Computed values

Crystal & Space group & Method & Result \\
\hline
Ca$_3$Mo$_9$P$_4$ & P6$_3$/mmc, hexagonal & DFT-r2SCAN & total magnetic moment 0.00 μB/formula unit \\
GaCrSe$_3$ & Pnma, orthorhombic & DFT-r2SCAN & total magnetic moment per formula unit 0.00 μB \\
BaHgS$_2$ & Pmc2$_1$, orthorhombic & DFT-PBE & total magnetic moment per formula unit 0.00 μB \\
MnPt$_2$Zn & P4/mmm, tetragonal & DFT-r2SCAN & total spin moment 0.00 μB/formula unit \\